LiFeP$_{2}$O$_{7}$ [P2$_{1}$, No. 4]; r2SCAN+U; hole effective mass at 4° from the a axis: 8.9 mₑ; hole effective mass at 4° from the normal to the ab plane: 18 mₑ; m$_{h}$* (∥ b): 22 mₑ
SrCu$_{5}$Zn$_{7}$ [Imm2, No. 44]; DFT-r2SCAN; imaginary dielectric function ε$_{2}$ (interband only) at 3 eV: 8.7; imaginary dielectric function ε$_{2}$ (interband only) at 5 eV: 4.7
SrCuBiS3 [P21/m], (001) surface, 8.4 Å film; DFT-r2SCAN; mean NN distance: 2.563 Å; film thickness measured between the outermost atomic centers: 6.004 Å; shortest interatomic contact: 2.296 Å
Sr$_{4}$Ru$_{6}$O$_{18}$Cl [I23, No. 197]; DFT-r2SCAN; plasma frequency ω$_{p}$: 0.70 eV; Fermi velocity v$_{F}$ (rms): 1.16 ×10⁵ m/s; ρ$_{0λ}$ product: 131 ×10⁻¹⁶ Ω m²; spin polarisation of the current: 53 %
Hf$_{2}$Ti$_{7}$VN$_{10}$ [Pm, No. 6], H interstitial ($\mathrm{H_{i}}$); DFT-r2SCAN; binding energy of a single interstitial H atom: -2.10 eV; volume change on inserting one H atom: 4.3 Å3; net spin moment change of the simulation cell after inserting one hydrogen atom: 0.04 μ_B
Li$_{5}$MnBr$_{8}$ [Cmmm, No. 65]; r2SCAN+U; distance between the nearest manganese and bromine atoms: 2.51 Å; distance between the nearest lithium and bromine atoms: 2.66 Å
AgMgZnF$_{6}$ [C2/c, No. 15]; DFT-r2SCAN; vibrational contribution to the free energy at 50 K: 49 meV per atom; vibrational contribution to the free energy at 100 K: 47 meV per atom; vibrational contribution to the free energy at 200 K: 35 meV per atom; vibrational contribution to the free energy at 298 K: 13 meV per atom; vibrational contribution to the free energy at 600 K: -91 meV per atom; vibrational contribution to the free energy at 1000 K: -287 meV per atom
Zr$_{2}$Rh$_{4}$Zn$_{3}$ [C2/m, No. 12]; DFT-r2SCAN; Re(ε) at 633 nm: 2.5; dielectric loss factor ε″ at 633 nm wavelength: 21